At the r2SCAN with HSE06 band edges level, a H interstitial defect in Li2O2 (P-62m) (remark: further charges may be stable) shows a 0–0 transition energy for electron capture starting from charge state 0 of 2.68 eV, a lattice relaxation energy for electron capture by the 0 charge state of 1.66 eV, an average vibrational quantum for electron capture by a centre of charge 0 of 94 meV, a Huang–Rhys factor (lower bound) for electron capture in the 0 charge state of 17.5, a classical nonradiative multiphonon (NMP) barrier for electron capture in charge state 0 of 0.16 eV and a peak emission energy E_em for electron capture at charge 0 (if radiative) of 1.02 eV.

At the r2SCAN with HSE06 band edges level, antisite N on the S sublattice in La3ONS2 (C2/m) (site 4i at 0.21 0 0.16) (remark: further charges may be stable) shows a 0–0 transition energy for electron capture starting from charge state 0 of 1.99 eV, a lattice relaxation energy for electron capture by the 0 charge state of 0.66 eV, an average vibrational quantum for electron capture by a centre of charge 0 of 36 meV, a Huang–Rhys factor (lower bound) for electron capture in the 0 charge state of 18.4 and a peak emission energy E_em for electron capture at charge 0 (if radiative) of 1.33 eV.

According to r2SCAN+rVV10 with HSE06 band edges, an In vacancy in ZnIn2Te3Se (P1) (site 1a at 0.48 0.52 1.0) has a 0–0 transition energy for electron capture starting from charge state +1 of 1.06 eV, a lattice relaxation energy for electron capture by the +1 charge state of 0.49 eV, a peak emission energy E_em for electron capture at charge +1 (if radiative) of 0.56 eV and a 300 K emission peak width (FWHM) for capture of a CBM electron by the +1 charge state of 0.38 eV.

According to DD-RSH-CAM, Zr on Al's site in Al7BN8 (Cm) (site 4b at 0.34 0.24 0.17) (remark: further charges may be stable) has a zero-phonon transition energy for hole capture by the q = 0 defect of 4.27 eV, a structural relaxation energy after a defect of charge 0 captures a hole of 0.95 eV, an average phonon energy ⟨ħω⟩ for hole trapping at a defect of charge 0 of 87 meV, a lower limit on the Huang–Rhys factor for hole capture by a center of charge 0 of 10.9, a classical NMP hole-capture barrier (initial charge state 0) of 2.87 eV and a vertical emission energy for radiative hole capture by the 0 state of 3.31 eV.